Simulation summary

Sc$_2$Pd$_5$In (Pbam, orthorhombic) by DFT-r2SCAN → electronic density of states at the Fermi level N(E$_F$) 0.65 per eV per atom
La$_9$Bi$_5$O$_5$ (P4/n, tetragonal) by r²SCAN+rVV10 → electronic density of states at the Fermi level N(E$_F$) 0.35 per eV per atom
Ho$_3$Pd$_4$Ge$_4$ (Immm, orthorhombic) by DFT-r2SCAN → electronic density of states at the Fermi level N(E$_F$) 0.57 per eV per atom
La$_8$RuAl$_2$ (C2/m, monoclinic) by DFT-r2SCAN → electronic density of states at the Fermi level N(E$_F$) 0.80 per eV per atom
LaAu2Ga2 (P4/nmm) by DFT-r2SCAN → electronic density of states at the Fermi level N(E$_F$) 0.54 per eV per atom
Sr$_2$RhGa$_6$ (P$\bar{3}$m1, trigonal) by DFT-r2SCAN → electronic density of states at the Fermi level N(E$_F$) 0.40 per eV per atom
Nb$_3$V (Cmcm, orthorhombic) by DFT-r2SCAN → electronic density of states at the Fermi level N(E$_F$) 1.09 per eV per atom
ordered Ta$_2$Ge$_{0.5}$Si$_{0.5}$C (P$\bar{6}$m2, hexagonal) by DFT-r2SCAN → electronic density of states at the Fermi level N(E$_F$) 0.29 per eV per atom